SrGaH5 [Pnma] by DFT (r2SCAN) -> isochoric specific heat at 298 K 0.555 J/(g K)
SrCaMgP2 [Cmc21] by HSE06 + spin-orbit coupling -> undoped Seebeck coefficient (a, 900 K) -851 μV/K, undoped Seebeck coefficient (b, 900 K) -360 μV/K, undoped Seebeck coefficient (c, 900 K) 423 μV/K